DFT results

Sn4GeTe5 (I4/mmm) by r²SCAN => volume of the unit cell (20 atoms) 625.5 Å³
V2InC (P63/mmc) by PBEsol => volume of the unit cell 103.9 Å³, number of atoms in the cell 8, volume per atom 12.98 Å³
Cu2SiTe3 (Cmc21) by r2SCAN+rVV10 => volume of the unit cell 614.6 Å³, number of atoms in the cell 24
Co3Cu3Sn2 (Amm2) by PBEsol => volume of the unit cell 206.5 Å³, number of atoms in the cell 16
indium antimonide by r2SCAN+rVV10 => volume of the unit cell 277.3 Å³, number of atoms in the cell 8
monoclinic KCe3Br8 (No. 12) by r2SCAN+U => volume of the unit cell (48 atoms) 1976 Å³, volume per atom 41.17 Å³
cubic LaSnAlTiO6 (No. 216) by r²SCAN => volume of the unit cell 456.2 Å³, number of formula units Z 4
cubic Ti4Rh4Bi3As (No. 215) by r²SCAN => volume of the unit cell (12 atoms) 232.0 Å³, volume per atom 19.34 Å³